Simulation summary

- CsEuBrCl2 (P4/mbm): r2SCAN+rVV10 V_zz at the Cl nucleus 2.30 ×10²¹ V/m², electric field gradient asymmetry η at the chlorine nucleus 0.70, absolute value of the nuclear quadrupole coupling constant of chlorine 4.55 MHz, position of the highest-frequency peak in the chlorine NQR spectrum 2.45 MHz
- AgMgF3 (R-3): r²SCAN V_zz at the Ag nucleus -2.03 ×10²¹ V/m², electric field gradient asymmetry η at the silver nucleus 0.00, V_zz at the Mg nucleus 0.24 ×10²¹ V/m², electric field gradient asymmetry η at the magnesium nucleus 0.00, absolute value of the nuclear quadrupole coupling constant of magnesium 1.14 MHz, position of the highest-frequency peak in the magnesium NQR spectrum 0.341 MHz
- V4CrGa4 (I4/mmm): r²SCAN V_zz at the V nucleus 2.87 ×10²¹ V/m², electric field gradient asymmetry η at the vanadium nucleus 0.86, absolute value of the nuclear quadrupole coupling constant of vanadium 3.60 MHz, position of the highest-frequency peak in the vanadium NQR spectrum 0.711 MHz, V_zz at the Cr nucleus 2.97 ×10²¹ V/m², electric field gradient asymmetry η at the chromium nucleus 0.11
- BaZn (R-3m): r2SCAN+rVV10 V_zz at the Zn nucleus 6.83 ×10²¹ V/m², electric field gradient asymmetry η at the zinc nucleus 0.00, absolute value of the nuclear quadrupole coupling constant of zinc 20.2 MHz, position of the highest-frequency peak in the zinc NQR spectrum 6.05 MHz
- YHfIrO6 (P-31c): r²SCAN V_zz at the Y nucleus 3.32 ×10²¹ V/m², electric field gradient asymmetry η at the yttrium nucleus 0.75, electric field gradient asymmetry η at the hafnium nucleus 0.63
- La3NS3 (Pnma): r²SCAN V_zz at the N nucleus 0.57 ×10²¹ V/m², electric field gradient asymmetry η at the nitrogen nucleus 0.19, absolute value of the nuclear quadrupole coupling constant of nitrogen 0.283 MHz, position of the highest-frequency peak in the nitrogen NQR spectrum 0.226 MHz
- beta-LiUO2(AsO4): r²SCAN V_zz at the Li nucleus -0.051 ×10²¹ V/m², electric field gradient asymmetry η at the lithium nucleus 0.98, absolute value of the nuclear quadrupole coupling constant of lithium 0.049 MHz, position of the highest-frequency peak in the lithium NQR spectrum 0.028 MHz, V_zz at the As nucleus -1.50 ×10²¹ V/m², electric field gradient asymmetry η at the arsenic nucleus 0.07
- Y2ScAuN (P4/mmm): r²SCAN V_zz at the Y nucleus -10.3 ×10²¹ V/m², electric field gradient asymmetry η at the yttrium nucleus 0.05, V_zz at the Sc nucleus -11.9 ×10²¹ V/m², electric field gradient asymmetry η at the scandium nucleus 0.00, absolute value of the nuclear quadrupole coupling constant of scandium 63.4 MHz, position of the highest-frequency peak in the scandium NQR spectrum 13.6 MHz
- Pd2Bi (I4/mmm): r²SCAN V_zz at the Pd nucleus -1.00 ×10²¹ V/m², electric field gradient asymmetry η at the palladium nucleus 0.00, absolute value of the nuclear quadrupole coupling constant of palladium 16.0 MHz, position of the highest-frequency peak in the palladium NQR spectrum 4.79 MHz, V_zz at the Bi nucleus -28.2 ×10²¹ V/m², electric field gradient asymmetry η at the bismuth nucleus 0.00
- Ta4Nb2Au3C3 (C2/c): r²SCAN V_zz at the Nb nucleus 3.35 ×10²¹ V/m², electric field gradient asymmetry η at the niobium nucleus 0.10, absolute value of the nuclear quadrupole coupling constant of niobium 25.9 MHz, position of the highest-frequency peak in the niobium NQR spectrum 4.32 MHz
- Y6Ag2C (P2_1/c): r²SCAN V_zz at the Ag nucleus -2.73 ×10²¹ V/m², electric field gradient asymmetry η at the silver nucleus 0.69, V_zz at the C nucleus 0.19 ×10²¹ V/m², electric field gradient asymmetry η at the carbon nucleus 0.59
- TiRuRhPt (Pmmm): r²SCAN V_zz at the Rh nucleus -2.62 ×10²¹ V/m², electric field gradient asymmetry η at the rhodium nucleus 0.64
- Ra2CmMoO6 (I4/mmm): r2SCAN+U V_zz at the Ra nucleus -8.41 ×10²¹ V/m², electric field gradient asymmetry η at the radium nucleus 0.00, V_zz at the Mo nucleus 6.00 ×10²¹ V/m², electric field gradient asymmetry η at the molybdenum nucleus 0.00, absolute value of the nuclear quadrupole coupling constant of molybdenum 3.19 MHz, position of the highest-frequency peak in the molybdenum NQR spectrum 0.957 MHz
- Ho2Pd2Pb (P4/mbm): r²SCAN V_zz at the Pd nucleus 11.1 ×10²¹ V/m², electric field gradient asymmetry η at the palladium nucleus 0.33, absolute value of the nuclear quadrupole coupling constant of palladium 177 MHz, position of the highest-frequency peak in the palladium NQR spectrum 52.1 MHz, V_zz at the Pb nucleus 20.8 ×10²¹ V/m², electric field gradient asymmetry η at the lead nucleus 0.00
- RbMgPO4 (Pnma): r²SCAN V_zz at the Rb nucleus 2.35 ×10²¹ V/m², electric field gradient asymmetry η at the rubidium nucleus 0.91, absolute value of the nuclear quadrupole coupling constant of rubidium 7.60 MHz, position of the highest-frequency peak in the rubidium NQR spectrum 4.29 MHz, V_zz at the Mg nucleus -0.57 ×10²¹ V/m², electric field gradient asymmetry η at the magnesium nucleus 0.74
- Cu8O8(NO3) (Fmm2): r²SCAN V_zz at the N nucleus -1.67 ×10²¹ V/m², electric field gradient asymmetry η at the nitrogen nucleus 0.25, absolute value of the nuclear quadrupole coupling constant of nitrogen 0.827 MHz, position of the highest-frequency peak in the nitrogen NQR spectrum 0.673 MHz